Calculated properties

compound  space group  method  result
TaNi2Rh  Amm2  r²SCAN  V$_{zz}$(Rh) 7.29 ×10²¹ V/m²; asymmetry parameter of the electric field gradient at Rh 0.07
potassium cadmium uranium chloride KCdUCl$_{6}$  P-31c  r2SCAN+U  V$_{zz}$(K) -0.142 ×10²¹ V/m²; asymmetry parameter of the electric field gradient at K 0.00; absolute value of the nuclear quadrupole coupling constant of potassium 0.207 MHz; K NQR frequency ν$_{NQR}$ (highest line) 0.103 MHz; V$_{zz}$(Cd) -0.184 ×10²¹ V/m²; asymmetry parameter of the electric field gradient at Cd 0.00
rubidium dysprosium zinc telluride RbDyZnTe$_{3}$  Cmcm  r2SCAN+rVV10  V$_{zz}$(Rb) 0.43 ×10²¹ V/m²; asymmetry parameter of the electric field gradient at Rb 0.56; absolute value of the nuclear quadrupole coupling constant of rubidium 1.40 MHz; Rb NQR frequency ν$_{NQR}$ (highest line) 0.736 MHz; V$_{zz}$(Zn) -2.69 ×10²¹ V/m²; asymmetry parameter of the electric field gradient at Zn 0.60
2H-MoSe$_{2}$  P6$_{3}$/mmc  r2SCAN+rVV10  V$_{zz}$(Mo) -7.13 ×10²¹ V/m²; asymmetry parameter of the electric field gradient at Mo 0.00; absolute value of the nuclear quadrupole coupling constant of molybdenum 3.79 MHz; Mo NQR frequency ν$_{NQR}$ (highest line) 1.14 MHz; V$_{zz}$(Se) -10.7 ×10²¹ V/m²; asymmetry parameter of the electric field gradient at Se 0.00
Ag$_{2}$SrSiSe$_{4}$  I222  r2SCAN+rVV10  V$_{zz}$(Si) 0.74 ×10²¹ V/m²; asymmetry parameter of the electric field gradient at Si 0.08; V$_{zz}$(Se) 23.0 ×10²¹ V/m²; asymmetry parameter of the electric field gradient at Se 0.68
Y$_{3}$MgIr$_{8}$ intermetallic  R3m  r²SCAN  V$_{zz}$(Mg) -0.14 ×10²¹ V/m²; asymmetry parameter of the electric field gradient at Mg 0.00; absolute value of the nuclear quadrupole coupling constant of magnesium 0.650 MHz; Mg NQR frequency ν$_{NQR}$ (highest line) 0.195 MHz
tetragonal YOF  P4/nmm  r²SCAN  V$_{zz}$(Y) -3.03 ×10²¹ V/m²; asymmetry parameter of the electric field gradient at Y 0.00; V$_{zz}$(O) 0.66 ×10²¹ V/m²; asymmetry parameter of the electric field gradient at O 0.00; absolute value of the nuclear quadrupole coupling constant of oxygen 0.411 MHz; O NQR frequency ν$_{NQR}$ (highest line) 0.123 MHz
NbNi2B2  Cmc21  r²SCAN  V$_{zz}$(Nb) -2.74 ×10²¹ V/m²; asymmetry parameter of the electric field gradient at Nb 0.62; absolute value of the nuclear quadrupole coupling constant of niobium 21.2 MHz; Nb NQR frequency ν$_{NQR}$ (highest line) 3.42 MHz
Y2FeSi4  Amm2  r²SCAN  V$_{zz}$(Fe) -2.88 ×10²¹ V/m²; asymmetry parameter of the electric field gradient at Fe 0.78
BiK$_{9}$P$_{4}$S$_{16}$  P2$_{1}$2$_{1}$2  r2SCAN+rVV10  V$_{zz}$(Bi) 4.75 ×10²¹ V/m²; asymmetry parameter of the electric field gradient at Bi 0.17; absolute value of the nuclear quadrupole coupling constant of bismuth 48.4 MHz; Bi NQR frequency ν$_{NQR}$ (highest line) 8.05 MHz
HfRhCu  Cmcm  r²SCAN  V$_{zz}$(Cu) 5.15 ×10²¹ V/m²; asymmetry parameter of the electric field gradient at Cu 0.02; absolute value of the nuclear quadrupole coupling constant of copper 27.4 MHz; Cu NQR frequency ν$_{NQR}$ (highest line) 13.7 MHz
Rb3CuHg2F9  C2/m  r2SCAN+U  V$_{zz}$(Cu) -24.7 ×10²¹ V/m²; asymmetry parameter of the electric field gradient at Cu 0.01; absolute value of the nuclear quadrupole coupling constant of copper 132 MHz; Cu NQR frequency ν$_{NQR}$ (highest line) 65.8 MHz
AlInAg$_{2}$Pd$_{2}$Zr$_{2}$  P-4m2  r²SCAN  V$_{zz}$(Pd) 2.85 ×10²¹ V/m²; asymmetry parameter of the electric field gradient at Pd 0.73; absolute value of the nuclear quadrupole coupling constant of palladium 45.5 MHz; Pd NQR frequency ν$_{NQR}$ (highest line) 12.6 MHz; V$_{zz}$(Ag) 1.35 ×10²¹ V/m²; asymmetry parameter of the electric field gradient at Ag 0.84
ScRhPdCu intermetallic  Pmmm  r²SCAN  V$_{zz}$(Pd) -8.62 ×10²¹ V/m²; asymmetry parameter of the electric field gradient at Pd 0.43; absolute value of the nuclear quadrupole coupling constant of palladium 137 MHz; Pd NQR frequency ν$_{NQR}$ (highest line) 39.9 MHz; V$_{zz}$(Cu) -2.96 ×10²¹ V/m²; asymmetry parameter of the electric field gradient at Cu 0.44
Ta$_{3}$Rh$_{3}$Pd$_{2}$ intermetallic  Pmmm  r²SCAN  V$_{zz}$(Pd) 4.11 ×10²¹ V/m²; asymmetry parameter of the electric field gradient at Pd 0.68; absolute value of the nuclear quadrupole coupling constant of palladium 65.6 MHz; Pd NQR frequency ν$_{NQR}$ (highest line) 18.3 MHz
Sn$_{2}$Ba$_{6}$NF  Fm-3m  r2SCAN+rVV10  V$_{zz}$(Ba) -7.03 ×10²¹ V/m²; asymmetry parameter of the electric field gradient at Ba 0.00; absolute value of the nuclear quadrupole coupling constant of barium 40.1 MHz; Ba NQR frequency ν$_{NQR}$ (highest line) 20.1 MHz; V$_{zz}$(Sn) 0.00 ×10²¹ V/m²; V$_{zz}$(N) 0.00 ×10²¹ V/m²
Rh$_{2}$PdAl$_{8}$ intermetallic  P-1  r²SCAN  V$_{zz}$(Rh) -1.96 ×10²¹ V/m²; asymmetry parameter of the electric field gradient at Rh 0.94; V$_{zz}$(Pd) 2.16 ×10²¹ V/m²; asymmetry parameter of the electric field gradient at Pd 0.11; absolute value of the nuclear quadrupole coupling constant of palladium 34.4 MHz; Pd NQR frequency ν$_{NQR}$ (highest line) 10.3 MHz
GaY$_{4}$GeN  Cmcm  r²SCAN  V$_{zz}$(Ga) -3.31 ×10²¹ V/m²; asymmetry parameter of the electric field gradient at Ga 0.04; absolute value of the nuclear quadrupole coupling constant of gallium 13.7 MHz; Ga NQR frequency ν$_{NQR}$ (highest line) 6.85 MHz; V$_{zz}$(Ge) -5.73 ×10²¹ V/m²; asymmetry parameter of the electric field gradient at Ge 0.01
lithium aluminum sulfide Li$_{5}$AlS$_{4}$  P2$_{1}$/m  r²SCAN  V$_{zz}$(Al) -0.26 ×10²¹ V/m²; asymmetry parameter of the electric field gradient at Al 0.35; absolute value of the nuclear quadrupole coupling constant of aluminum 0.912 MHz; Al NQR frequency ν$_{NQR}$ (highest line) 0.268 MHz
strontium tin nitride Sr$_{7}$SnN$_{6}$  Pbcn  r²SCAN  V$_{zz}$(Sn) 2.34 ×10²¹ V/m²; asymmetry parameter of the electric field gradient at Sn 0.10
MgPd$_{5}$Al intermetallic  P4/mmm  r²SCAN  V$_{zz}$(Mg) -0.03 ×10²¹ V/m²; V$_{zz}$(Al) -0.26 ×10²¹ V/m²; asymmetry parameter of the electric field gradient at Al 0.00; absolute value of the nuclear quadrupole coupling constant of aluminum 0.928 MHz; Al NQR frequency ν$_{NQR}$ (highest line) 0.278 MHz
Zn2SnO4  Cmmm  r²SCAN  V$_{zz}$(Zn) 5.77 ×10²¹ V/m²; asymmetry parameter of the electric field gradient at Zn 0.70; absolute value of the nuclear quadrupole coupling constant of zinc 17.0 MHz; Zn NQR frequency ν$_{NQR}$ (highest line) 4.73 MHz; V$_{zz}$(Sn) -16.1 ×10²¹ V/m²; asymmetry parameter of the electric field gradient at Sn 0.35
SbSeBr  Pnma  r2SCAN+rVV10  V$_{zz}$(Sb) -20.2 ×10²¹ V/m²; asymmetry parameter of the electric field gradient at Sb 0.12; absolute value of the nuclear quadrupole coupling constant of antimony 266 MHz; Sb NQR frequency ν$_{NQR}$ (highest line) 79.5 MHz; V$_{zz}$(Se) 12.8 ×10²¹ V/m²; asymmetry parameter of the electric field gradient at Se 0.64
LaRhPd intermetallic  Imma  r²SCAN  V$_{zz}$(Pd) -12.4 ×10²¹ V/m²; asymmetry parameter of the electric field gradient at Pd 0.07; absolute value of the nuclear quadrupole coupling constant of palladium 198 MHz; Pd NQR frequency ν$_{NQR}$ (highest line) 59.3 MHz